DFT results

crystal, space group, method, n(589 nm) at 24° from the b axis, RI at 589 nm (vibration direction 16° from a), "refractive index (589 nm, 24° from c)"
C11H9N3O, "P-1, triclinic", r2SCAN+rVV10 shifted to the HSE06 gap, 1.55, 2.00, 2.20